Calculated properties

We ran r²SCAN on orthorhombic FeNiPt4 (space group Cmmm, no. 65) and found that its absorptive part ε_2 of the interband dielectric function averaged from 800 to 2500 nm is 45. We ran r²SCAN on Pd8Sn2P (space group C2/m) and found that its absorptive part ε_2 of the interband dielectric function averaged from 800 to 2500 nm is 36. When rhombohedral Ir2MgZn6 (space group R-3m, no. 166) is calculated with r²SCAN, the absorptive part ε_2 of the interband dielectric function averaged from 800 to 2500 nm is 28. We ran r²SCAN on MgPd5Si (space group P4/mmm) and found that its absorptive part ε_2 of the interband dielectric function averaged from 800 to 2500 nm is 27.